Calculated properties

Crystal & Symmetry & System & Theory & Remark & Result \\
\hline
Mg4Cu2SnGe & P-6m2 & - & PET-MAD-S 1.6 (machine-learned potential) & - & lowest optical phonon at the zone centre (negative if imaginary) 39.24 cm⁻¹ \\
Sc2S & P4/nmm & +1.5% biaxial strain in the (100) plane & PET-OMat-S (machine-learned potential) & - & lowest optical phonon at the zone centre (negative if imaginary) 87.36 cm⁻¹ \\
CdBrF & P2$_{1}$/m, #11 & - & r2SCAN+rVV10 & - & formation energy -1.72 eV/atom \\
Cs2CuPuI6 & C2/m & - & r2SCAN+rVV10 & - & electron mass (along b) 12 m_e; electron mass (along c) 13 m_e \\
Zr7VFeNi7As8 & Pm & - & r2SCAN & - & magnetic moment 0.00 μB/atom \\
BaCuScS$_{3}$ & Cmcm, #63 & K$_\text{Ba}$, Δμ at the growth limit of lowest defect ΔH$_{f}$ & r2SCAN with HSE06 band edges & - & formation energy with Fermi level at valence band top (charge 0) 0.34 eV; formation energy with Fermi level at valence band top (charge -1) 0.38 eV \\
TaSe3 & P21/m & electrons & HSE06 with spin–orbit coupling & - & Seebeck coefficient at 300 K (doping 1e+18 per cm³) 38 μV/K; Seebeck coefficient at 300 K (doping 1e+19 per cm³) 26 μV/K; Seebeck coefficient at 300 K (doping 1e+20 per cm³) -58 μV/K; Seebeck coefficient at 300 K (doping 1e+21 per cm³) -6 μV/K \\
Na2TlNbSe4 & Fmm2 & - & r2SCAN+rVV10 & - & electron effective mass 1.10 m_e \\
orthorhombic indium(III) molybdate & - & - & r2SCAN shifted to the HSE06 gap & - & refractive index at 589 nm (along a) 1.85; refractive index at 589 nm (along b) 1.86; refractive index at 589 nm (along c) 1.86 \\
GeNb$_{3}$N$_{4}$ & R$\bar{3}$m, #166 & - & r2SCAN & - & formation energy -0.83 eV/atom \\
Nb$_{5}$Te$_{2}$ & I4/mmm, #139 & - & rVV10 & - & formation energy -0.19 eV/atom \\
CrVO$_{4}$ (chromium(III) vanadate) & P2/c, #13 & - & r2SCAN+U & - & electron density of states mass 1.5 m_e; effective density of conduction states at 300 K 4.5e+19 per cm³; distance to the next conduction band of its spin 0.08 eV; hole mass 5.1 m_e; hole density of states mass 11 m_e; effective density of valence states at 300 K 8.6e+20 per cm³ \\
chalcopyrite lithium selenoindate & - & - & PBEsol & without LO-TO splitting & highest zone-center phonon 348 cm-1 \\
Sb in place of Si at the interface of IrSi(001) on Si(111) & - & 1.3×10¹⁴ per cm² & r2SCAN & an idealized interface; this method failed its lab check & electron barrier 0.14 eV; hole barrier 0.64 eV \\
BaScSe$_{2}$F & P4/mmm, #123 & - & r2SCAN & - & lowest optical phonon at the zone centre (negative if imaginary) 63.14 cm⁻¹; mean lattice thermal conductivity at 300 K 5.178 W/(m K); lattice thermal conductivity across the c axis at 300 K 3.941 W/(m K); mean lattice thermal conductivity at 300 K with a single isotope of each element 5.240 W/(m K) \\
LiTlHPO$_{3}$ & C2, #5 & - & r2SCAN and r2SCAN+rVV10 & signs depend on the cell's orientation & electrons' part of the Pockels coefficient (r43) -1.25 pm/V; electrons' part of the Pockels coefficient (r22) 1.31 pm/V; electrons' part of the Pockels coefficient (r32) -1.19 pm/V; electrons' part of the Pockels coefficient (r52) 0.11 pm/V; electrons' part of the Pockels coefficient (r12) -0.28 pm/V; electrons' part of the Pockels coefficient (r41) 0.13 pm/V \\
ordered CdTe$_{0.75}$Se$_{0.25}$ & R3m, #160 & - & r2SCAN and r2SCAN+rVV10 & - & highest polar longitudinal frequency 192 cm-1 \\
Cu$_{2}$CdSiSeS$_{3}$ & Cm, #8 & - & HSE06 & - & theoretical band gap 2.10 eV \\
amorphous B0.8Hf0.2O1.6 on GaN & - & - & dielectric-dependent PBE0 & a learned potential made the glass & theoretical insulator gap 9.036 eV \\
MnPaNpO$_{6}$ & P2$_{1}$/c, #14 & - & r2SCAN+U & - & sizes of spin moments (with spin-orbit coupling, Mn) 3.98 μB; sizes of spin moments (with spin-orbit coupling, Np) 1.69 μB \\
In$_{3}$Y$_{4}$BN$_{8}$ & P3m1, #156 & 10 GPa & r2SCAN & - & hole mass (harmonic mean over directions) 4.471 m_e \\
HfTiB3 & Cmcm & - & r2SCAN & - & nearest neighbours (B–B) 1.80 Å; nearest neighbours (Ti–B) 2.38 Å; nearest neighbours (Hf–B) 2.48 Å \\
ScGe$_{2}$GaTe$_{5}$ & P3m1, #156 & - & optPBE-vdW & - & formation energy -0.42 eV/atom \\
Sr$_{3}$Ru$_{2}$S$_{7}$ & I4/mmm, #139 & - & MACE-MPA-0 (machine-learned potential) & - & formation energy -1.01 eV/atom \\